Crystal; Symmetry; Method; Unscreened free-carrier plasma energy ħω_p [eV]; Lowest bulk plasmon energy [eV]; Solar absorptance of an opaque sample [%]; VLT (10 nm film) [%]; Average interband ε₂ between 800 and 2500 nm
cubic InPtCoZr; No. 216; r²SCAN; 2.83; 13.90; 52; 22; 16